Calculated properties

| compound | symmetry | system | functional | result |
|---|---|---|---|---|
| Ba3CaRh2O9 | P-3m1 | - | DFT-r2SCAN | energy above hull 9 meV/atom; cohesive energy 5.11 eV/atom; states at Fermi level 0.23 per eV per atom; unenhanced Sommerfeld coefficient 8.0 mJ/(mol K²); density 6.38 g/cm³ |
| ZrNiZn | P-62m | - | DFT-r2SCAN | energy above hull 0.0 meV/atom; cohesive energy 4.39 eV/atom; states at Fermi level 0.65 per eV per atom; unenhanced Sommerfeld coefficient 4.62 mJ/(mol K²); density 7.74 g/cm³ |
| TiRu2Si | Fm-3m | - | PET-OMAD-S (machine-learned potential) | lowest optical phonon at the zone centre (negative if imaginary) 255.9 cm⁻¹; mean linear thermal expansion coefficient at 300 K 6.957 10⁻⁶/K; mean Grüneisen parameter at 300 K 1.800; heat capacity at constant pressure at 300 K 89.32 J/(mol K); entropy at 298.15 K 93.12 J/(mol K) |
| YScZn | P63/mmc | - | DFT-r2SCAN | energy above hull 40 meV/atom; cohesive energy 3.45 eV/atom; states at Fermi level 0.24 per eV per atom; unenhanced Sommerfeld coefficient 1.74 mJ/(mol K²); density 4.82 g/cm³ |
| YMg5Au6 | P2/m | - | DFT-r2SCAN | energy above hull 28 meV/atom; cohesive energy 3.42 eV/atom; states at Fermi level 0.32 per eV per atom; unenhanced Sommerfeld coefficient 9.1 mJ/(mol K²); density 10.34 g/cm³; formation energy with spin-orbit coupling -0.660 eV/atom |
| CoPd5 | P-62m | +2.25% biaxial strain in the (10-10) plane | PBEsol+DMFT | electronic heat capacity coefficient γ 92.22 mJ/(mol K²) |
| Cr5Al | P4/mmm | - | PBEsol+DMFT | electronic heat capacity coefficient γ 34.542 mJ/(mol K²) |
| Sc2Hf3Zr | C2/c | - | DFT-r2SCAN | energy above hull 59 meV/atom; cohesive energy 5.42 eV/atom; states at Fermi level 1.21 per eV per atom; unenhanced Sommerfeld coefficient 17.04 mJ/(mol K²); density 8.57 g/cm³; formation energy with spin-orbit coupling 0.045 eV/atom |